First-principles data

When O1 Ti3 Zn1 (space group No. 63) is calculated with r2SCAN, the unit cell volume is 267.8 Å³, the number of atoms in the cell is 20 and the volume per atom is 13.39 Å³.
We ran rSCAN on Au1 Ba4 Cu1 Sb2 (space group No. 123) and found that its conventional cell volume (Z = 1) is 281.3 Å³.